{"formula": "orthorhombic Al5Zn", "sg": "Pmma", "xc": "PBEsol", "wavenumber of the lowest-lying optical phonon at the Brillouin zone centre (negative if imaginary) [1/cm]": 68.68}
{"formula": "monoclinic In2AlSb3", "sg": "Cm", "xc": "PET-OMAD-S (machine-learned potential)", "wavenumber of the lowest-lying optical phonon at the Brillouin zone centre (negative if imaginary) [1/cm]": 37.34}
{"formula": "TiO2(B)", "sg": "C2/m", "case": "uniaxial [001] strain of +1.5%", "xc": "PBEsol", "wavenumber of the lowest-lying optical phonon at the Brillouin zone centre (negative if imaginary) [1/cm]": 127.9, "orientationally averaged electronic relative permittivity εr,∞": 6.055, "n∞ (orientational average)": 2.461, "expt.": "unstrained TiO2 (phase not stated): refractive index = 2.5 (powder); unstrained TiO2 (rutile, P42/mnm): electronic permittivity = 7.37 (weighted mean over directions)"}
{"formula": "tetragonal PbSe2", "sg": "I4/mcm", "case": "at 1.5 GPa", "xc": "GFN1-xTB (tight binding)", "wavenumber of the lowest-lying optical phonon at the Brillouin zone centre (negative if imaginary) [1/cm]": 32.55}